Calculated properties

We ran DFT (PBEsol) on SrCaSn2O6 (P4/mmm) and found that its conventional cell volume is 132.2 Å³ and its number of formula units Z is 1.